Simulation summary

Calculations on orthorhombic Zr$_{3}$ZnO (space group Cmcm) with DFT-r2SCAN yield a r2SCAN resistivity of a square wire of width 8 nm at 300 K, including any spin-orbit correction of 33.8 μΩ·cm, an electron momentum relaxation time at 300 K (Drude model) of 7.37 fs, a phonon contribution to the resistivity at 77 K from Ziman's formula with the r2SCAN functional and any spin-orbit coupling (SOC) correction of 8.37 μΩ·cm, a plasma energy ħω_p (r2SCAN) of 3.47 eV, a phonon-limited TCR at 300 K (r2SCAN, including any SOC correction) of 0.367 % per K and a resistivity along the most resistive direction divided by that along the least resistive (r²SCAN, any spin-orbit correction included) of 5.52.
Calculations on CdGa2SnP4 (space group Pc) with HSE06+D3 yield a cell volume per atom of 21.9 A^3/atom.
With DFT-r2SCAN, we obtain for orthorhombic RbNa$_{2}$PdO$_{2}$ (space group Pnnm) a m$_{e}$* of 11.00 m0.
With DFT-r2SCAN, we obtain for Ca2Pt4Ge3As (space group P-4m2) a Bader partial charge averaged over Ca sites of 1.47 e, a Bader partial charge averaged over Pt sites of -1.00 e, a Bader partial charge averaged over Ge sites of 0.37 e and a Bader partial charge averaged over As sites of -0.04 e.
Calculations on MoCrAl2B2 (space group Amm2) with DFT-r2SCAN yield a r2SCAN resistivity of a square wire of width 8 nm at 300 K, including any spin-orbit correction of 35.3 μΩ·cm, an electron Drude lifetime τ$_{D}$ at T = 300 K from r2SCAN, with spin–orbit correction if any of 29.8 fs, a phonon contribution to the resistivity at 77 K from Ziman's formula with the r2SCAN functional and any spin-orbit coupling (SOC) correction of 2.36 μΩ·cm, an ω$_{p}$ (r2SCAN + SOC correction, if any) of 2.27 eV, a phonon-limited TCR at 300 K (r2SCAN, including any SOC correction) of 0.446 % per K and a resistivity along the most resistive direction divided by that along the least resistive (r²SCAN, any spin-orbit correction included) of 7.25.
With DFT-r2SCAN, we obtain for Ti4NbZn (space group C2/m) a bulk modulus B of 120 GPa.
With DFT-r2SCAN, we obtain for orthorhombic Cu$_{2}$MgF$_{6}$ (space group Pnnm) an E above hull of 51 meV atom⁻¹, an E$_{coh}$ per atom of 4.09 eV/atom and a theoretical density of 4.13 g/cm3.
With r2SCAN+U, we obtain for tetragonal Ba₂CuTeO₆ (space group I4/mmm, #139) a size of the spin moment per copper atom with spin-orbit interaction included of 0.72 Bohr magnetons.
Calculations on orthorhombic SrCa$_{2}$CrF$_{8}$ (space group Pmmm) with DFT-HSE06 yield a calculated E$_{gap}$ of 3.99 eV.
Calculations on half-Heusler YNiSb with HSEsol yield a calculated E$_{g}$^dir of 1.57 eV, a bandgap calculated with spin–orbit coupling (SOC) of 0.39 eV, a theoretical density of 7.31 g/cm3 and a ΔE vs. competing phases of -165 meV atom⁻¹.
Calculations on tetragonal V$_{3}$Fe (space group P4/mmm) with DFT-r2SCAN yield an average iron spin moment with its induced spin polarisation included of 1.81 Bohr magnetons.
Calculations on TaRu(101) on a ZnSb$_{2}$O$_{6}$(100) substrate with r2SCAN+rVV10 yield a minimum distance across the interface d$_{min}$ of 2.01 Å and an interface dipole potential step ΔV of -1.40 eV.